Calculated properties

formula & space group & case & theory & remark & electron work function [eV] \\
\hline
Ta3In2C2 & P63/mmc & (0001) surface & r2SCAN meta-GGA & - & 4.2 \\
CaMgPt$_{2}$Al & - & (100) film, approximately 10 Å thick, with In on the outermost Al sites & vdW-DF3-opt1 & - & 4.0 \\
Co7Pt6 & R-3m & (20-25) surface & r2SCAN meta-GGA & - & 4.9 \\
ScCu4Sn & F-43m & (100) surface, ending in 2 Cu over Sn & r2SCAN meta-GGA & - & 3.7 \\
BaGa2Al4 & Cmmm & (110) surface, 8.6 Å film & DFT (PBEsol) & - & 4.0 \\
YCu3O4 & Pm-3n & (100) surface, ending in half a plane of YCu2 over CuO4 & r2SCAN meta-GGA & - & 3.5 \\
Ca$_{6}$Zn$_{2}$O (001) surface & P2$_{1}$/c & terminated by Ca over 2 Zn & r2SCAN meta-GGA & - & 2.8 \\
Ti2VIr & Ama2 & (100) surface, ending in half a plane of Ti over TiVIr & r2SCAN meta-GGA & - & 3.8 \\
quadruple perovskite LaCu$_{3}$Ru$_{4}$O$_{12}$ (100) surface & - & terminated by 2 O over 2 O and 4 Ru & r2SCAN meta-GGA & - & 4.8 \\
Pt$_{2}$Ni$_{5}$ (001) surface & C2/m & 11.3 Å thick film & r2SCAN meta-GGA & - & 4.3 \\
Fe$_{5}$CoAl$_{6}$ (010) surface & P2/m & terminated by 3 Al over Fe$_{2}$Co & r2SCAN meta-GGA & - & 3.3 \\
YWC$_{2}$ (103) surface & Pnma & - & r2SCAN meta-GGA & - & 3.4 \\
Pt$_{2}$PdB (110) surface & Cmcm & 9.7 Å thick film & DFT (PBEsol) & - & 5.4 \\
Ti$_{5}$GeSb$_{2}$ (110) surface & I4/mcm & terminated by 2 Ti over Sb & r2SCAN meta-GGA & - & 3.9 \\
HfTiSi (10$\bar{1}$0) surface & P$\bar{6}$2m & 12.0 Å thick film & r²SCAN+SOC & - & 3.9 \\
La$_{5}$Ag$_{4}$Cu (110) surface & P4/mmm & 10.4 Å thick film & HSE06 hybrid DFT & - & 2.9 \\
CrFe2Rh3 & Cmmm & (010) surface, 11.2 Å film & optB88-vdW & doubtful & 4.7 \\
Ag3Sb & Pmm2 & (010) surface, ending in 2 Ag over AgSb & r2SCAN meta-GGA & - & 4.5 \\
tetragonal NdCu4Al8 & I4/mmm, No. 139 & (100) surface, terminated by Al over Al and 4 Cu & r2SCAN meta-GGA & - & 4.4 \\
RhIn$_{3}$ (111) surface & P4$_{2}$/mnm & terminated by half a layer of In over In & r2SCAN meta-GGA & - & 4.1 \\
La$_{3}$Y$_{2}$ScTe$_{6}$ (11$\bar{2}$) surface & C2/m & terminated by La$_{3}$Y$_{2}$ScTe$_{6}$ over La$_{3}$Y$_{2}$ScTe$_{6}$ & r²SCAN+rVV10 & - & 3.2 \\
MgHg$_{2}$ (102) surface & P4/nmm & - & r2SCAN meta-GGA & - & 3.8 \\
breithauptite (NiSb) & P63/mmc & (10-10) surface, ending in Sb over 2 Ni & r2SCAN meta-GGA & - & 4.7 \\
ScTaRu$_{2}$ (101) surface & P4/mmm & terminated by Sc over Ru & r2SCAN meta-GGA & - & 3.5 \\